First-principles data

[r²SCAN] CaF2 (Fm-3m), vacancy of Ca next to interstitial H (remark: the host may rearrange around v_Ca–H_i(+1)): (0/+) CTL above the VBM = 0.10 eV
[r2SCAN with HSE06 band edges] rubidium zinc beryllium fluoride RbZnBe3F9 (P-6c2, no. 188), Be self-interstitial (Be(i)) (remark: further charges may be stable): (+/2+) CTL above the VBM = 5.66 eV, (+/2+) CTL below the CBM = 3.14 eV, (0/+) CTL above the VBM = 8.61 eV, (0/+) CTL below the CBM = 0.20 eV
[r2SCAN with HSE06 band edges] Sr2O(CN2) (R-3m, no. 166), H interstitial (H(i)): (-/+) CTL above the VBM = 2.90 eV, (-/+) CTL below the CBM = 2.02 eV
[HSE] Ga27As26N (P1, no. 1), As on the Ga site (As(Ga)), site 1a at 0.26 0.52 0.93 (remark: further charges may be stable): (+/2+) CTL above the VBM = 0.58 eV, (+/2+) CTL below the CBM = 0.49 eV, (0/+) CTL above the VBM = 0.94 eV, (0/+) CTL below the CBM = 0.13 eV